| Compound | Space group | Theory | Result |
|---|---|---|---|
| AuPd | No. 187 | PET-OMAD-S (machine-learned potential) | lowest optical phonon at the zone centre (negative if imaginary) 74.87 cm⁻¹; mean linear thermal expansion coefficient at 300 K 9.113 10⁻⁶/K; thermal expansion coefficient across the c axis at 300 K 12.77 10⁻⁶/K; thermal expansion coefficient along the c axis at 300 K 1.790 10⁻⁶/K; mean Grüneisen parameter at 300 K 2.017; heat capacity at constant pressure at 300 K 49.14 J/(mol K) |
| Mg$_{3}$Pd | No. 59 | r²SCAN | energy above hull 46 meV/atom; cohesive energy 2.68 eV/atom; states at Fermi level 0.38 per eV per atom; unenhanced Sommerfeld coefficient 3.52 mJ/(mol K²); density 4.09 g/cm³ |
| Pd$_{6}$Pt$_{2}$Al | No. 136 | r²SCAN | energy above hull 6 meV/atom; cohesive energy 4.72 eV/atom; states at Fermi level 1.14 per eV per atom; unenhanced Sommerfeld coefficient 24.21 mJ/(mol K²); density 13.17 g/cm³; formation energy with spin-orbit coupling -0.316 eV/atom |
| ScNb$_{4}$Ru$_{5}$ | No. 123 | r²SCAN | energy above hull 59 meV/atom; cohesive energy 6.49 eV/atom; states at Fermi level 0.92 per eV per atom; unenhanced Sommerfeld coefficient 21.7 mJ/(mol K²); density 9.63 g/cm³ |
| double perovskite Nd$_{2}$MgTiO$_{6}$ | - | r²SCAN | vibrational entropy (50 K) 12 J/(mol K); vibrational entropy (100 K) 46 J/(mol K); vibrational entropy (200 K) 124 J/(mol K); vibrational entropy (298 K) 194 J/(mol K); vibrational entropy (600 K) 346 J/(mol K); vibrational entropy (1000 K) 468 J/(mol K) |
| Sr$_{3}$InO | No. 12 | r2SCAN+rVV10 | energy above hull 151 meV/atom; cohesive energy 3.61 eV/atom; states at Fermi level 0.44 per eV per atom; unenhanced Sommerfeld coefficient 5.15 mJ/(mol K²); density 3.85 g/cm³ |
| LaPdAgSn$_{2}$ | No. 129 | r²SCAN | energy above hull 0.0 meV/atom; cohesive energy 4.18 eV/atom; states at Fermi level 0.36 per eV per atom; unenhanced Sommerfeld coefficient 4.30 mJ/(mol K²); density 8.33 g/cm³; formation energy with spin-orbit coupling -0.696 eV/atom |
| La$_{2}$GeAs | No. 63 | r2SCAN+rVV10 | energy above hull 22 meV/atom; cohesive energy 5.27 eV/atom; states at Fermi level 0.41 per eV per atom; unenhanced Sommerfeld coefficient 3.88 mJ/(mol K²); density 6.21 g/cm³ |
| Fe$_{3}$Ni | No. 123 | r²SCAN | energy above hull 42 meV/atom; cohesive energy 4.69 eV/atom; states at Fermi level 0.64 per eV per atom; unenhanced Sommerfeld coefficient 6.04 mJ/(mol K²); density 8.10 g/cm³ |
| Pd5Ge3 | C2/c | r²SCAN | energy above hull 83 meV/atom; cohesive energy 4.43 eV/atom; states at Fermi level 0.33 per eV per atom; unenhanced Sommerfeld coefficient 6.16 mJ/(mol K²); density 10.05 g/cm³ |
| SrHfSb$_{2}$ | No. 160 | r2SCAN+rVV10 | energy above hull 53 meV/atom; cohesive energy 4.43 eV/atom; states at Fermi level 0.21 per eV per atom; unenhanced Sommerfeld coefficient 2.00 mJ/(mol K²); density 7.06 g/cm³; formation energy with spin-orbit coupling -0.880 eV/atom |
| Y$_{2}$Pd$_{3}$ZnGa$_{4}$ | No. 115 | r²SCAN | energy above hull 47 meV/atom; cohesive energy 4.09 eV/atom; states at Fermi level 0.55 per eV per atom; unenhanced Sommerfeld coefficient 12.9 mJ/(mol K²); density 7.64 g/cm³ |